- Ag2CdGeS4 (I-42m), electrons: r²SCAN + SOC 300 K Seebeck coefficient when doped to 1e+18 carriers per cubic centimeter -264 μV/K, 300 K Seebeck coefficient when doped to 1e+19 carriers per cubic centimeter -102 μV/K, 300 K Seebeck coefficient when doped to 1e+20 carriers per cubic centimeter -29 μV/K
- Cu2HgSnS4 (I-42m, tetragonal), conduction-band electrons: HSE06 + SOC 300 K Seebeck coefficient when doped to 1e+18 carriers per cubic centimeter -224 μV/K, 300 K Seebeck coefficient when doped to 1e+19 carriers per cubic centimeter -79 μV/K, 300 K Seebeck coefficient when doped to 1e+20 carriers per cubic centimeter -25 μV/K
- CaGaSn (P63/mmc, hexagonal), hole carriers: r²SCAN + SOC (remark: The undoped crystal's own electrons and holes change the coefficient by 10 μV/K or more up to 10²⁰ per cm³ at 300 K, up to 10²⁰ at 600 K and up to 10²¹ at 900 K, and the second set's often at heavier doping and lower temperature too. Those values, of which some even have their sign reversed, hang on the overlap, and on giving electrons and holes the same relaxation time. r2SCAN can close a real gap. HSE06 gives these bands no gap) 300 K Seebeck coefficient when doped to 1e+18 carriers per cubic centimeter -12 μV/K, 300 K Seebeck coefficient when doped to 1e+19 carriers per cubic centimeter -12 μV/K, 300 K Seebeck coefficient when doped to 1e+21 carriers per cubic centimeter 11 μV/K
- half-Heusler NbFeSb, conduction-band electrons: r²SCAN + SOC (remark: The undoped crystal's own electrons and holes change the coefficient by 10 μV/K or more up to 10¹⁸ per cm³ at 600 K and up to 10¹⁹ at 900 K, and the second set's often at heavier doping and lower temperature too. Those values hang on the gap, and on giving electrons and holes the same relaxation time. HSE06 gives these bands a gap of 1.25 eV) 300 K Seebeck coefficient when doped to 1e+18 carriers per cubic centimeter -455 μV/K, 300 K Seebeck coefficient when doped to 1e+19 carriers per cubic centimeter -261 μV/K, 300 K Seebeck coefficient when doped to 1e+20 carriers per cubic centimeter -100 μV/K, 300 K Seebeck coefficient when doped to 1e+21 carriers per cubic centimeter -25 μV/K
- Sb2Te2S (R-3m, rhombohedral), conduction-band electrons: HSE06 + SOC 300 K Seebeck coefficient when doped to 1e+18 carriers per cubic centimeter -171 μV/K, 300 K Seebeck coefficient when doped to 1e+19 carriers per cubic centimeter -78 μV/K, 300 K Seebeck coefficient when doped to 1e+20 carriers per cubic centimeter -45 μV/K
- Hf(SO4)2 (Pnma, orthorhombic), conduction-band electrons: r²SCAN + SOC 300 K Seebeck coefficient when doped to 1e+18 carriers per cubic centimeter -658 μV/K, 300 K Seebeck coefficient when doped to 1e+19 carriers per cubic centimeter -460 μV/K, 300 K Seebeck coefficient when doped to 1e+20 carriers per cubic centimeter -263 μV/K, 300 K Seebeck coefficient when doped to 1e+21 carriers per cubic centimeter -81 μV/K
- Ag3SbO4 (P4122, tetragonal), hole carriers: HSE06 + SOC 300 K Seebeck coefficient when doped to 1e+18 carriers per cubic centimeter 627 μV/K, 300 K Seebeck coefficient when doped to 1e+19 carriers per cubic centimeter 430 μV/K, 300 K Seebeck coefficient when doped to 1e+20 carriers per cubic centimeter 244 μV/K, 300 K Seebeck coefficient when doped to 1e+21 carriers per cubic centimeter 102 μV/K
- RbCdZrF7 (Cmcm), holes: HSE06 + SOC (remark: The holes are so heavy that they may hop rather than move in bands, which the calculation assumes) 300 K Seebeck coefficient when doped to 1e+18 carriers per cubic centimeter 806 μV/K, 300 K Seebeck coefficient when doped to 1e+19 carriers per cubic centimeter 608 μV/K, 300 K Seebeck coefficient when doped to 1e+20 carriers per cubic centimeter 409 μV/K, 300 K Seebeck coefficient when doped to 1e+21 carriers per cubic centimeter 207 μV/K